| compound | symmetry | functional | result |
|---|---|---|---|
| TaAsO4 | Pnna | r²SCAN | pressure coefficient of the band gap dE_g/dP 38.9 meV/GPa; calculated ∂E$_{g}$/∂(ln V) -3.62 eV; calculated dE_g^dir/d ln V -4.53 eV; incompressibility K 93.2 GPa |
| C4H5N3S | P-1 | r2SCAN+rVV10 | pressure coefficient of the band gap dE_g/dP -189 meV/GPa; calculated ∂E$_{g}$/∂(ln V) 2.29 eV; calculated dE_g^dir/d ln V 0.61 eV; incompressibility K 12.2 GPa |
| potassium indium double tungstate | P$\bar{3}$m1 | r²SCAN | pressure coefficient of the band gap dE_g/dP 29.4 meV/GPa; calculated ∂E$_{g}$/∂(ln V) -0.94 eV; calculated dE_g^dir/d ln V -1.18 eV; incompressibility K 32.2 GPa |
| Rb2KMoF6 | Fm-3m | r2SCAN+U | pressure coefficient of the band gap dE_g/dP 58.1 meV/GPa; calculated ∂E$_{g}$/∂(ln V) -2.30 eV; calculated dE_g^dir/d ln V -2.67 eV; logarithmic derivative of the magnetic moment with respect to volume 0.01; incompressibility K 39.7 GPa |